LaAgSbO (space group P4/nmm)
functional: r2SCAN
mean atomic volume: 22.4 Å^3/atom

Sr3NdGe4O12 (space group P4/mmm)
functional: r²SCAN+rVV10
crystallographic density D_x: 6.51 g/cm3
E_compound − E_competing phases: 80 meV per atom

TaRhB3 (space group Cmcm)
functional: r2SCAN
electronic DOS at the Fermi energy: 0.20 per eV per atom

Cu2InGaTe4 (space group I-4)
functional: r²SCAN+rVV10
conduction-band density-of-states effective mass: 0.072 m_0
effective conduction band density of states (300 K): 4.9e+17 cm^-3
energy offset of the second conduction band from the first: 0.68 eV
hole effective mass: 0.47 m_0
m_dh*: 1.3 m_0
hole effective density of states (Nv) at 300 K: 3.6e+19 cm^-3

Pm-3m MgAg(110) on I41/amd TiO2(101)
functional: r²SCAN+rVV10
minimum distance across the interface d_min: 1.95 angstrom
interfacial dipole energy: -0.82 eV

CaZnAsP (space group C2/m)
functional: r2SCAN
mean atomic volume: 20.0 Å^3/atom

Zr3O, (11-20) film, about 11 Å thick, with Sn for the outermost Zr
functional: PBEsol
E_vac − E_F: 4.55 eV

double perovskite Ca3ReO6
functional: HSE06
high-frequency dielectric constant ε_∞: 4.22
refractive index: 2.05
birefringence Δn: 0.071
normal-incidence reflectance below the band gap: 0.119
optical polarizability: 15.8 Å³ per formula unit

Ia-3 La2O3(110) on F-43m BP(110)
functional: r²SCAN+rVV10
ideal work of separation (W_sep): 0.880 J/m2
minimum distance across the interface d_min: 1.39 angstrom
interfacial dipole energy: -2.04 eV

TaW2ReS8 (space group Amm2)
functional: HSE06+D3
calculated direct gap E_g^dir: 2.22 eV
calculated band gap in the presence of spin-orbit coupling: 1.31 eV
crystallographic density D_x: 7.40 g/cm3
E_compound − E_competing phases: 21 meV per atom

beta-trilithium tantalate (space group C2/c), uniaxial strain ∥ [001]: +2%
functional: r2SCAN
remark: doubtful
electron band mass: 1.72 m_0

K2PtO2 (space group Immm)
functional: r2SCAN
main component V_zz of the EFG tensor at K: 1.20 ×10²¹ V/m²
asymmetry parameter of the electric field gradient at K: 0.70
unsigned quadrupole coupling constant (QCC) of K: 1.76 MHz
highest pure quadrupole resonance frequency of potassium: 0.948 MHz
main component V_zz of the EFG tensor at O: -9.61 ×10²¹ V/m²
asymmetry parameter of the electric field gradient at O: 0.76

C11H14ClN3O (space group P21)
functional: r²SCAN+rVV10 shifted to the HSE06 gap
index of refraction for c-polarized light (589 nm): 1.68
n (E ∥ b, λ = 589 nm): 1.82
RI (589 nm, ⊥ bc plane): 1.98

Ti4GeBi2 (space group I4/mcm)
functional: r2SCAN
electronic DOS at the Fermi energy: 0.89 per eV per atom

germanium oxide (GeO2) (space group Pna21), absolute temperature 300 K
functional: r2SCAN
frequency at 50% cumulative lattice thermal conductivity for 100 nm grains: 76 cm^-1
frequency at 90% cumulative lattice thermal conductivity for 100 nm grains: 205 cm^-1

body-centered cubic Nb(100)/rhombohedral CuAlO2(01-12)
functional: r²SCAN+rVV10 with HSE06 band edges
remark: this method failed a lab check: a barrier's change between two metals on one substrate
n-type Schottky barrier: 1.16 eV
p-type Schottky barrier: 2.33 eV

BaSrRhO3 (space group C2/m)
functional: r2SCAN
Ba-5d N(E_F) per eV per Ba atom: 0.020
Sr-4d N(E_F) per eV per Sr atom: 0.017
Rh-4d N(E_F) per eV per Rh atom: 0.64
O-2p N(E_F) per eV per O atom: 0.085

FrZnI3 (space group Cmc21)
functional: r²SCAN+rVV10
c_V(298 K): 0.183 J/(g K)

trigonal La2O2Se(0001)/tetragonal CuInSe2(101) interface
functional: r²SCAN+rVV10
ideal work of separation (W_sep): 0.477 J/m2
minimum distance across the interface d_min: 1.90 angstrom
interfacial dipole energy: -1.12 eV

ScNbGaC (space group P-6m2)
functional: r2SCAN
main component V_zz of the EFG tensor at Sc: 1.11 ×10²¹ V/m²
asymmetry parameter of the electric field gradient at Sc: 0.00
unsigned quadrupole coupling constant (QCC) of Sc: 5.91 MHz
highest pure quadrupole resonance frequency of scandium: 1.27 MHz
main component V_zz of the EFG tensor at Nb: 2.91 ×10²¹ V/m²
asymmetry parameter of the electric field gradient at Nb: 0.00

YRuRh2B (space group P4/mmm)
functional: r2SCAN
d_NN(Rh–B): 2.08 angstrom
d_NN(Ru–B): 2.10 angstrom
d_NN(Y–Ru): 2.94 angstrom

BiSc3Te2 (space group Immm)
functional: Meep, on r²SCAN+rVV10
WGP extinction ratio at 193 nm: 24.7 dB
wire-grid transmission for the passed polarisation at 193 nm: 28 %

RaBi2O6 (space group P-31m)
functional: r2SCAN
static dielectric constant: 11.3

CuMgRhO4 (space group Imma)
functional: r²SCAN+U
average QTAIM charge of Cu: 1.22 e
average QTAIM charge of Mg: 1.75 e
average QTAIM charge of Rh: 1.60 e
average QTAIM charge of O: -1.14 e

ScCoRuSi2 (space group I-4m2)
functional: r2SCAN
ρλ along the worst axis: 16.4 ×10⁻¹⁶ Ω m²

ScZr3 (space group Pm-3m)
functional: r2SCAN
formation energy: 0.06 eV atom⁻¹

Li2CaGeSe4 (space group I-42m)
functional: r²SCAN shifted to the HSE06 gap
calculated offset of the absorption onset above the band gap: 1.12 eV
energy at which direct absorption first reaches 10 per micrometre: 3.74 eV
direct absorption coefficient at 589 nm: 0.00 per μm
maximum theoretical PV efficiency for a 0.5-micrometer-thick absorber (direct absorption only): 3.3 %

ScNiPtSn (space group F-43m)
functional: r2SCAN
lightness in the CIE L*a*b* color space: 72
CIELAB a*: 6
b*: 3
C* value in CIELAB color space: 6

Ti3Sb (space group Cmcm)
functional: r2SCAN
a-axis lattice constant: 5.646 angstrom
b lattice parameter: 10.52 angstrom
unit-cell edge length c: 4.749 angstrom
crystallographic density D_x: 6.248 g/cm3
average distance from each atom to its closest neighbor: 2.765 angstrom
average distance between Sb and its 12 nearest neighbours: 2.935 angstrom

PuBr3-type DyCl3(021) with an α-CaF2(111) overlayer
functional: r²SCAN+rVV10 with HSE06 band edges
remark: 4f levels left out
VBO (film − the substrate): -2.67 eV
CBO (film − the substrate): 2.03 eV

CaAgVO4 (space group Pnma)
functional: r2SCAN
B_0: 92 GPa

NbRuAl (space group P-6m2)
functional: PBEsol
remark: without LO-TO splitting
highest-frequency Γ mode without LO–TO splitting: 367 cm^-1